Computed values

crystal & symmetry & functional & energy above the convex hull [meV per atom] & cohesive energy per atom [eV/atom] & mass per unit volume [g/cm³] \\
\hline
Ag8BaS5 & P2_1/m & DFT-r2SCAN & 0.0 & 3.31 & 6.58 \\
AgCuZrSe3 & Cmcm & DFT-r2SCAN & 47 & 4.16 & 6.61 \\